Simulation summary

Formula & Space group & Method & Remark & Result \\
\hline
Y-Hf-W-Re compound Y$_2$Hf$_4$W$_9$Re$_3$ & C2/m & DFT-PBE & - & unit cell volume (Z = 2) 671.8 Å³ \\
iridium boride (Ir$_2$B$_3$) & P6$_3$/mmc & DFT-r2SCAN & - & unit cell volume (10 atoms) 101.6 Å³ \\
AlGa$_3$N$_3$P & Cm & SevenNet-0 (machine-learned potential) & - & unit-cell volume (Z = 2) 217.3 Å³; volume per atom 13.58 Å³ \\
tin monosulfide & I4$_1$md & DFT-PBEsol & - & unit cell volume 190.7 Å³; number of atoms in the cell 8 \\
tin silicide (Sn$_7$Si$_3$) & Imm2 & DFT-PBEsol & - & cell volume 478.8 Å³; number of formula units Z 2 \\
CdCsRbSnTe$_4$ & I222 & PET-MAD-S 1.6+D3(BJ) (machine-learned potential) & - & cell volume V 597.9 Å³; number of atoms in the cell 16 \\
rutile tin dioxide & P4$_2$/mnm & DFT-PBEsol & - & unit-cell volume 73.12 Å³; number of formula units Z 2 \\
rock-salt TiN & Fm-3m & DFT-PBE & - & unit cell volume 76.72 Å³; number of formula units Z 4 \\
NaLi2AcP2 & P-3m1 & DFT-r2SCAN & - & unit cell volume 121.6 Å³; number of atoms in the cell 6 \\
Hg$_3$Se$_2$Te & Cmc2$_1$ & DFT-PBEsol & - & cell volume (24 atoms) 739.4 Å³; volume per atom 30.81 Å³ \\
alpha-tin & Fd-3m & PET-OMat-S (machine-learned potential) & - & unit-cell volume 294.7 Å³; number of atoms in the cell 8 \\
Mn-Rh-Cd-In compound MnRh$_6$Cd$_4$In & Amm2 & DFT-PBEsol & - & volume of the unit cell (24 atoms) 374.7 Å³; volume per atom 15.61 Å³ \\
C$_5$Si$_2$Ti$_2$V & P3m1 & DFT-PBEsol & - & cell volume V 115.1 Å³; number of formula units Z 1 \\
La-Rh-Bi compound La$_4$Rh$_3$Bi$_8$ & P-4m2 & r2SCAN+rVV10 & - & unit cell volume 423.0 Å³; number of atoms in the cell 15 \\
titanium tin sulfide (TiSnS$_4$) & P2/m & PBE+D3(BJ) & - & unit cell volume (Z = 1) 122.7 Å³ \\
yttrium bismuth oxide (Y$_2$BiO$_2$) & I4/mmm & DFT-HSE06 & - & volume of the conventional unit cell (Z = 2) 201.3 Å³ \\
In-Sn compound In$_3$Sn & P6$_3$/mmc & revTPSS & - & unit cell volume 204.6 Å³; number of formula units Z 2; volume per atom 25.58 Å³ \\
tantalum niobium nitride (TaNb$_5$N$_6$) & P-62m & DFT-HSE06 & - & unit cell volume 125.5 Å³; number of atoms in the cell 12 \\
strontium palladium germanide (SrPdGe$_3$) & I4mm & N12 & - & unit-cell volume 200.2 Å³; number of atoms in the cell 10 \\
barium zinc fluoride (Ba$_2$ZnF$_6$) & P-3m1 & mBEEF & - & cell volume (9 atoms) 135.2 Å³ \\
barium vanadium oxide (BaV$_{13}$O$_{18}$) & P-1 & r2SCAN+U & - & unit-cell volume 344.0 Å³; number of atoms in the cell 32; volume per atom 10.75 Å³ \\
scandium manganese gold carbide (Sc$_2$MnAuC) & P4/mmm & DFT-PBEsol & not the ground state; doubtful: the cells may be in different spin or electronic states, so their differences needn't come from the stated change & cell volume (5 atoms) 75.73 Å³ \\
Cl$_2$Li$_5$N & R-3m & PET-MAD-S 1.6+D3(BJ) (machine-learned potential) & - & cell volume V (hexagonal axes) 315.4 Å³; number of atoms in the cell 24 \\
NiZn & P-6m2 & DFT (LDA) & - & volume of the conventional unit cell (Z = 1) 22.50 Å³ \\